Compound  Symmetry  Theory  Remark  Result
hexagonal SnC (tin monocarbide)  P6_3mc  r2SCAN meta-GGA  -  cell volume V (8 atoms) 128.7 Å³
rhombohedral MgSc2Te4  R-3m  PET-MAD-S 1.6+D3(BJ) (machine-learned potential)  -  cell volume V (hexagonal axes, Z = 3) 604.2 Å³
monoclinic GaAlO3  Cm  DFT (PBEsol)  -  cell volume V (20 atoms) 199.8 Å³
monoclinic NaLi2Ba4AgB4S12  Pc  HSE06 hybrid DFT  -  cell volume V 1158 Å³; number of formula units Z 2
monoclinic IO2F (iodine dioxide fluoride)  Cc  r2SCAN+D3(BJ)  doubtful: it relaxed to a cell whose proportions differ from the given one's by over 8%  cell volume V 249.5 Å³; number of formula units Z 4
3R-silver indium oxide  -  r2SCAN meta-GGA  -  cell volume V (hexagonal axes, 12 atoms) 177.7 Å³
Ni2HfGe2  I4/mmm  r2SCAN meta-GGA  -  cell volume V (Z = 2) 144.0 Å³
atokite (Pd3Sn)  -  PET-OMat-S+D3(BJ) (machine-learned potential)  -  cell volume V 63.25 Å³; number of atoms in the cell 4
hexagonal HfGe2N4  P6_3/mmc  r2SCAN meta-GGA  -  cell volume V (Z = 2) 177.7 Å³; volume per atom 12.69 Å³
tetragonal WN (tungsten mononitride)  I4_1md  HISS+SOC  -  cell volume V 79.38 Å³; number of formula units Z 4; volume per atom 9.922 Å³
monoclinic V4Ni2Rh3  C2/m  r2SCAN meta-GGA  -  cell volume V (18 atoms) 230.6 Å³
Cd5SSe2Te2  R3m  SevenNet-l3i5 (machine-learned potential)  -  cell volume V (hexagonal axes) 948.0 Å³; number of formula units Z 3
cubic B4As3P  P-43m  r2SCAN+D4  -  cell volume V 104.2 Å³; number of atoms in the cell 8
rhombohedral Mg6Sb3As  R-3m  SevenNet-l3i5 (machine-learned potential)  -  cell volume V (hexagonal axes) 855.4 Å³; number of formula units Z 3
tetragonal CaRhAuSi2  I-4m2  r2SCAN meta-GGA  -  cell volume V (Z = 2) 175.7 Å³; volume per atom 17.57 Å³
Rb3PaNp2S6  C2/m  r2SCAN+rVV10  -  cell volume V (Z = 2) 673.9 Å³
trigonal Al6N3PAs2  P3m1  r2SCAN meta-GGA  -  cell volume V 373.9 Å³; number of atoms in the cell 24
tetragonal Sr2ZrRuO6  P4/mmm  DFT (PBEsol)  not the ground state  cell volume V 130.2 Å³; number of formula units Z 1
HfSnS3Se  Pm  r2SCAN+D3(BJ)  -  cell volume V 142.9 Å³; number of formula units Z 1
monoclinic Pb2O3 (dilead trioxide)  P2_1/c  r2SCAN meta-GGA  -  cell volume V 312.6 Å³; number of formula units Z 4
monoclinic AgCu4As3S4  Pm  DFT (PBE)  -  cell volume V 241.4 Å³; number of atoms in the cell 12; volume per atom 20.12 Å³
tetragonal Ga5N2P2As  I-4m2  DFT (PBEsol)  -  cell volume V (20 atoms) 333.3 Å³
monoclinic Pt3PdGe4  Pm  DFT (PBEsol)  -  cell volume V 128.8 Å³; number of atoms in the cell 8
tetragonal Cd2Be3O5  I-4m2  r2SCAN meta-GGA  -  cell volume V 198.9 Å³; number of atoms in the cell 20